First-principles data

With DFT-PBEsol, we obtain for Cu3Au-type Ni$_{3}$Mn a cell volume (4 atoms) of 43.05 Å³ and a volume per atom of 10.76 Å³.
Calculations on Rb$_{2}$SiBrF$_{5}$ (space group I4mm) with r2SCAN+rVV10 yield a cell volume of 334.3 Å³, a number of formula units Z of 2 and a volume per atom of 18.57 Å³.
Calculations on Pt (platinum) (space group Fm$\bar{3}$m) with GFN1-xTB (tight binding) yield a cell volume of 69.09 Å³ and a number of atoms in the cell of 4.
With DFT (LDA), we obtain for Al$_{3}$TiN$_{4}$ (space group Pm$\bar{3}$m) a cell volume (Z = 1) of 67.97 Å³.
With DFT-HSE06, we obtain for TaSi3CGe3 (space group Pmm2) a cell volume of 151.4 Å³ and a number of formula units Z of 1.
With AM05, we obtain for Bi$_{2}$HgZnAs$_{2}$ (space group Pm) a cell volume of 143.4 Å³ and a number of atoms in the cell of 6.
Calculations on ReHfBa$_{2}$N$_{5}$ (space group Pbcn) with DFT-r2SCAN yield a cell volume (72 atoms) of 1239 Å³ and a volume per atom of 17.21 Å³.
Calculations on Ga$_{3}$NiLi$_{2}$ (space group P$\bar{3}$m1) with DFT-r2SCAN yield a cell volume (Z = 1) of 78.60 Å³.
With r2SCAN+rVV10, we obtain for W$_{4}$S$_{2}$Se$_{3}$Te$_{3}$ (space group P3m1) a cell volume (12 atoms) of 260.3 Å³ and a volume per atom of 21.69 Å³.
With rVV10, we obtain for Ge3H12GaN (space group R3m) a cell volume (hexagonal axes, 51 atoms) of 629.6 Å³ and a volume per atom of 12.35 Å³.
With DFT-PBEsol, we obtain for InGaK$_{2}$O$_{4}$ (space group P2/m) a cell volume of 106.0 Å³ and a number of formula units Z of 1.
With DFT (LDA), we obtain for Au$_{3}$Ca$_{2}$As$_{4}$ (space group P4mm) a cell volume (Z = 1) of 181.5 Å³ and a volume per atom of 20.17 Å³.
With DFT-PBE, we obtain for LuNbO$_{4}$ (lutetium orthoniobate) (space group Cmmm) a cell volume (Z = 2) of 157.3 Å³.
With r2SCAN+D3(BJ), we obtain for Zn$_{2}$Hg$_{2}$CdTe$_{5}$ (space group R3m) a cell volume (hexagonal axes) of 959.5 Å³ and a number of formula units Z of 3.
With DFT-PBEsol, we obtain for HfTaC$_{2}$ (space group P$\bar{3}$m1) a cell volume (4 atoms) of 48.75 Å³.
With DFT (LDA), we obtain for Rh3Ni2 (space group C2/m) a cell volume of 120.7 Å³, a number of formula units Z of 2 and a volume per atom of 12.07 Å³.